DFT results

Q: What does SevenNet-0 (machine-learned potential) give for the Ni-Cu compound Ni₅Cu (space group P6̄m2)?
A: The unit cell volume (Z = 1) is 65.53 Å³.

Q: What does DFT (PBEsol) give for the Mg-Zn-In compound Mg₃ZnIn₂ (space group P4/mmm)?
A: The unit cell volume is 124.6 Å³, the number of formula units Z is 1 and the volume per atom is 20.77 Å³.